Calculated properties

DFT-HSE06 gives Sr₂Pb (Pnma) a magnetic moment of 0.00 μB per formula unit.